Simulation summary

Al<sub>7</sub>Se<sub>10</sub> (space group No. 155) / r2SCAN+rVV10 / electron density of states mass 1.5 m_e / effective density of conduction states at 300 K 4.7e+19 per cm³ / distance to the next conduction band 0.17 eV / hole mass 5.2 m_e / hole density of states mass 10 m_e / effective density of valence states at 300 K 7.9e+20 per cm³
Fe<sub>2</sub>GeAs<sub>3</sub> (space group No. 4) / r2SCAN meta-GGA / lead of the best altermagnetic order over the best other -4.4 meV per magnetic atom
Rb<sub>5</sub>Pu<sub>2</sub>F<sub>12</sub> (space group No. 12) / r2SCAN+U / site moments (Pu) 3.99 μB
BaMgIn3 (space group I-4m2) / r2SCAN meta-GGA / shear modulus 27.8 GPa / Young's modulus 67.5 GPa / Poisson ratio 0.22 / density 5.70 g/cm³ / hydrostatic bulk modulus 39.7 GPa / universal anisotropy index 0.09
Fe2CoNi2Ir7 (space group Cmmm), 1 + 1 superlattice / HSEsol / theoretical band gap 0.0 eV
YZrAl (space group No. 129) / DFT (PBEsol) / lowest optical phonon at the zone centre (negative if imaginary) 93.99 cm⁻¹ / resistivity from phonons at 300 K (in the basal plane) 79.34 μΩ cm / resistivity from phonons at 300 K (along c) 95.02 μΩ cm / electron-phonon coupling constant λ 0.593 / electrons' mean free path at 300 K 2.526 nm
cubic potassium hexachloropalladate(IV) (100)/orthorhombic calcium scandate (001) / r2SCAN+rVV10 / work of separation 0.34 J/m² / shortest distance across 2.59 Å / interface dipole -0.59 eV
K<sub>6</sub>NaF<sub>8</sub> (space group No. 162) / HSE06 hybrid DFT / theoretical gap of one spin 8.39 eV